DFT results

crystal, symmetry, functional, result
CrFe3O6, Cmc2_1, r2SCAN+U, unit cell volume 422.8 Å³; number of formula units Z 4
Ba3ZnP2O, P4/mmm, optB88-vdW, unit cell volume 217.1 Å³; number of atoms in the cell 7
VMgBrCl3, P2/m, r2SCAN+U, cell volume (12 atoms) 293.0 Å³; volume per atom 24.42 Å³
RbSb3Se5, Pnma, r2SCAN+rVV10, unit cell volume (Z = 4) 1104 Å³
Ge2As2Te2Se3, P-3m1, vdW-DF-cx, conventional cell volume 217.3 Å³; number of formula units Z 1; volume per atom 24.14 Å³
Ba7PSe5, Cmcm, r2SCAN+rVV10, cell volume V (Z = 4) 1915 Å³
double perovskite WMgGdNaO6, -, DFT-r2SCAN, conventional cell volume (Z = 2) 231.4 Å³
NbScSrBaO6, Cm, DFT-PBEsol, volume of the unit cell 266.9 Å³; number of atoms in the cell 20; volume per atom 13.34 Å³
AlAgRbF6, C2, DFT (LDA), volume of the unit cell (Z = 2) 288.4 Å³
ordered LiTa0.5Nb0.5O3, Pmm2, MACE-MPA-0 (machine-learned potential), volume of the unit cell 130.0 Å³; number of atoms in the cell 10
SnMnZn2Cu2O6, Pm, r2SCAN+U, unit cell volume 151.7 Å³; number of atoms in the cell 12; volume per atom 12.64 Å³
ordered HgS0.2Se0.6Te0.2, Imm2, DFT-r2SCAN, unit cell volume (20 atoms) 599.0 Å³
Na2NiF6, Fm-3m, DFT-r2SCAN, unit cell volume 415.1 Å³; number of atoms in the cell 36
NpCaO2Br, P2_1/m, DFT-r2SCAN, unit cell volume 215.6 Å³; number of formula units Z 2; volume per atom 21.56 Å³
lithium aluminum telluride (LiAlTe2), R3m, MACE-MPA-0 (machine-learned potential), "unit cell volume (hexagonal axes, Z = 3) 361.8 Å³"
Al4CuPt3, Pmmm, MS2, unit cell volume (8 atoms) 112.0 Å³
cubic lead hafnate, -, DFT-r2SCAN, volume of the unit cell (Z = 1) 69.86 Å³; volume per atom 13.97 Å³
AgRh2Hf, P4/mmm, DFT-r2SCAN, unit cell volume 63.04 Å³; number of atoms in the cell 4
Ti2FeS4, F-43m, PET-OMat-S (machine-learned potential), unit cell volume 1004 Å³; number of atoms in the cell 56
Pt2CoSc3, P4/mmm, DFT-PBEsol, volume of the conventional unit cell (Z = 1) 98.84 Å³
pyrochlore Sc2Mn2O7, -, DFT-HSE06, cell volume (88 atoms) 872.1 Å³
Al2NiFe, Pmmm, DFT-r2SCAN, cell volume V 48.76 Å³; number of atoms in the cell 4
GaCa2SbO6, P2_1/c, DFT-r2SCAN, unit-cell volume 228.8 Å³; number of formula units Z 2; volume per atom 11.44 Å³
RuO2, C2/m, MACE-MPA-0 (machine-learned potential), volume of the conventional unit cell 209.6 Å³; number of atoms in the cell 18
LaCu2In, Fm-3m, DFT-PBEsol, unit-cell volume (Z = 4) 310.7 Å³
AlZnFe2, P4/mmm, DFT-r2SCAN, cell volume V (Z = 1) 50.88 Å³; volume per atom 12.72 Å³
Li2SnGeS4, I-42m, DFT-r2SCAN, cell volume (16 atoms) 326.7 Å³; volume per atom 20.42 Å³
Ti3Se2O4, C2, MACE-MPA-0 (machine-learned potential), cell volume V (Z = 2) 454.2 Å³; volume per atom 25.24 Å³
PtMo, Pmma, DFT-PBE, cell volume (4 atoms) 61.52 Å³
Zr4CoAg, P4/mmm, DFT-HSE06, unit-cell volume 121.2 Å³; number of formula units Z 1; volume per atom 20.20 Å³
OsFrF6, R-3m, DFT-PBEsol, conventional cell volume (hexagonal axes) 473.7 Å³; number of formula units Z 3
defect chalcopyrite cadmium gallium telluride, I-4, r2SCAN+rVV10, unit-cell volume (14 atoms) 447.4 Å³